{"formula": "CrTiC", "sg": "R3m", "xc": "MACE-MPA-0 (machine-learned potential)", "unit cell volume (hexagonal axes, 9 atoms) [Å³]": 98.66, "volume per atom [Å³]": 10.96}
{"formula": "ScB₃N₄", "sg": "P4̄3m", "xc": "LDA", "unit cell volume (8 atoms) [Å³]": 60.06}
{"formula": "WCrO₅", "sg": "P4/n", "xc": "r2SCAN+U", "unit cell volume [Å³]": 177.4, "number of formula units Z": 2}
{"formula": "PtPdSb₂", "sg": "P3̄m1", "xc": "MACE-MPA-0 (machine-learned potential)", "unit cell volume [Å³]": 85.31, "number of atoms in the cell": 4, "volume per atom [Å³]": 21.33}